Calculated properties

compound, symmetry, case, method, remark, result
Ni3 Rh1 Sn4 Sr2, No. 115, -, r²SCAN, -, unscreened plasma energy of the conduction electrons 4.18 eV; smallest principal value of unscreened ħω_p 3.10 eV; energy of the lowest-lying plasmon 12.59 eV; plasmonic figure of merit −ε′/ε″ at 633 nm 0.50; α_s (opaque sample) 39 %; visible light transmittance of a 10 nm film 39 %
Zr8C4O3, C2/m, -, r²SCAN, -, "resistivity × MFP, worst axis 25.3 ×10⁻¹⁶ Ω m²"
PbMgOsO6, P312, -, r²SCAN, -, interband imaginary permittivity ε″ at 0.5 eV 5.9; interband imaginary permittivity ε″ at 0.75 eV 11; interband imaginary permittivity ε″ at 1 eV 16; interband imaginary permittivity ε″ at 1.25 eV 13; interband imaginary permittivity ε″ at 1.5 eV 9.7; interband imaginary permittivity ε″ at 2 eV 5.9
B18 Ba2 La1, No. 123, -, r²SCAN, -, unscreened plasma energy of the conduction electrons 3.24 eV; smallest principal value of unscreened ħω_p 2.20 eV; energy of the lowest-lying plasmon 1.21 eV; optical transparency window width ΔE above the plasmon 0.81 eV; α_s (opaque sample) 66 %; visible light transmittance of a 10 nm film 64 %
Ga3 In1 Sr2 Zn4, No. 115, -, r²SCAN, -, "resistivity × MFP, worst axis 16.0 ×10⁻¹⁶ Ω m²"
B1 K3 O3, No. 176, -, r²SCAN, -, formation energy per atom -2.07 eV atom⁻¹
NbV2W, Fm-3m, -, r²SCAN, -, real part of the dielectric function at 633 nm 5.4; ε″(633 nm) 26
Fe1 Pt5 Ti4, No. 123, -, r²SCAN, -, interband imaginary permittivity ε″ at 0.5 eV 69; interband imaginary permittivity ε″ at 0.75 eV 41; interband imaginary permittivity ε″ at 1 eV 33; interband imaginary permittivity ε″ at 1.25 eV 27; interband imaginary permittivity ε″ at 1.5 eV 20; interband imaginary permittivity ε″ at 2 eV 17
As4 Ni1 Pd3 Ti3, No. 6, -, r²SCAN, -, density of states at the Fermi level 0.22 per eV per atom
Cu4 Ge3 Sn1 Sr2, No. 115, -, r²SCAN, -, width of the hyperbolic region 0.00 eV; ⟨ε_2^inter⟩ (800–2500 nm) 24
Au2 In1 Sb1, No. 123, +1% uniaxial strain along [100], SCAN, -, electronic DOS in a window of about ±0.2 eV centered on the Fermi energy 0.364 states/eV per atom; average band velocity magnitude at E_F 11.36 10⁵ m/s
RbCo2O3, R-3m, -, PBE+U, -, formation energy per atom -1.33 eV atom⁻¹
Ca3 O8 Ta2, No. 15, -, r²SCAN, -, mean linear expansion coefficient α at 100 K 3.5 ppm/°C; mean linear expansion coefficient α at 200 K 6.5 ppm/°C; mean linear expansion coefficient α at 300 K 8.0 ppm/°C; mean linear expansion coefficient α at 400 K 8.7 ppm/°C; mean linear expansion coefficient α at 500 K 9.1 ppm/°C
Ba2 F4 O3 W1, No. 9, "V(F) defect, site 4a at 0.32 0.46 0.06, in the growth that favours it most", r2SCAN with HSE06 band edges, further charges may be stable, defect formation energy with E_F halfway between the VBM and CBM -1.05 eV
LaMg3(110)/Lu2O3(110), -, -, r2SCAN+rVV10, this method failed a lab check: work of separation, W_sep 1.43 J/m^2
Sr3VPO8, R3m, at 5 GPa, PBE0, -, min. optical phonon freq. at Γ (imag. as negative) -53.75 1/cm
Al2 As4 Ba2 Sr1, No. 12, -, HSE06+SOC, -, intrinsic conductivity normalised by the scattering time τ along the axis of highest σ at 600 K 0.0070 ×10¹⁸ per Ω m s; intrinsic conductivity normalised by the scattering time τ along the axis of highest σ at 900 K 0.16 ×10¹⁸ per Ω m s; undoped electrical conductivity over relaxation time along the second principal axis at 600 K 0.0032 ×10¹⁸ per Ω m s; undoped electrical conductivity over relaxation time along the second principal axis at 900 K 0.063 ×10¹⁸ per Ω m s; smallest principal value of intrinsic σ/τ at 600 K 0.0013 ×10¹⁸ per Ω m s; smallest principal value of intrinsic σ/τ at 900 K 0.024 ×10¹⁸ per Ω m s
Ge1 Na4 Si1 Zn2, No. 38, -, r²SCAN, -, average Bader volume of Na 10.8 Å^3; average Bader volume of Zn 26.5 Å^3; average Bader volume of Ge 43.3 Å^3; average Bader volume of Si 42.5 Å^3
Rh1 V11, No. 71, -, r²SCAN, -, unscreened plasma energy of the conduction electrons 5.60 eV; smallest principal value of unscreened ħω_p 5.02 eV; energy of the lowest-lying plasmon 10.48 eV; plasmonic figure of merit −ε′/ε″ at 633 nm 0.10; α_s (opaque sample) 35 %; visible light transmittance of a 10 nm film 17 %
tetragonal Rb2TeBr6, I4/m, -, r2SCAN and r2SCAN+rVV10, -, highest polar LO phonon frequency 224 1/cm
Ca1 Ga1 Li1 N2, No. 14, -, r2SCANh, -, high-frequency dielectric constant 5.16; wavenumber of the lowest optical phonon at the Γ point 124 1/cm; highest phonon frequency at Γ with the non-analytical term correction 701 1/cm
a-Ge0.38As0.21Se0.41, -, -, r2SCAN+rVV10, a learned potential made the glass; this method failed its lab check; its conductivities tend to be low, Allen-Feldman thermal conductivity at 300 K 0.188 W/m-K; D_th at 300 K 0.127 mm²/s
Cs1 K1 Se1, No. 129, -, GGA-PBEsol, -, "min. optical phonon freq. at Γ (imag. as negative) 39.49 1/cm; mean high-frequency relative permittivity 3.917; directionally averaged lattice thermal conductivity κ_L at 300 K 0.639 W/m-K; κ_L (⊥ c, 300 K) 0.667 W/m-K; c-axis κ_lat at 300 K 0.584 W/m-K; direction-averaged lattice contribution to the thermal conductivity at 300 K with every element isotopically pure 0.642 W/m-K"
WMoRu5Ir, C2, -, r²SCAN, -, formation energy per atom -0.15 eV atom⁻¹
Cd1 Mo1 Np1 O6, No. 102, -, r2SCAN+U, -, EFG tensor eigenvalue V_zz for Cd -5.99 ×10²¹ V/m²; cadmium electric field gradient (EFG) asymmetry parameter 0.98; EFG tensor eigenvalue V_zz for Mo -9.36 ×10²¹ V/m²; molybdenum electric field gradient (EFG) asymmetry parameter 0.50; magnitude of C_Q(Mo) 4.98 MHz; Mo NQR frequency ν_NQR (highest line) 1.43 MHz
potassium neodymium double tungstate, No. 12, -, r²SCAN, -, K-projected ⟨ω_ph⟩ 137 1/cm; Nd-projected ⟨ω_ph⟩ 136 1/cm; W-projected ⟨ω_ph⟩ 198 1/cm; O-projected ⟨ω_ph⟩ 460 1/cm
Al2 Nb1(10-10) slab, No. 194, -, r²SCAN, -, specific surface energy 1.43 J/m^2
Hg1 S4 Zn3, No. 6, "Se(S) defect (site 3 of 4), 1 in 16", HSE, -, calculated largest E_g near the Fermi energy 2.207 eV; calculated highest occupied to lowest unoccupied eigenvalue gap 2.207 eV
Cu2 Ge1 Hg1 S1 Se3, No. 8, -, r²SCAN, -, elastic tensor component C46 -0.4 GPa
Ru3 Ta1, No. 194, -, r²SCAN, -, density of states at the Fermi level 1.21 per eV per atom
Ag2 La1 Mg2, No. 139, -, r²SCAN, -, optical reflectivity R at 450 nm 58 %; optical reflectivity R at 550 nm 63 %; optical reflectivity R at 633 nm 68 %; optical reflectivity R at 650 nm 69 %
pyroxene CaMnGe2O6, -, -, r2SCAN+U, -, incompressibility 100 GPa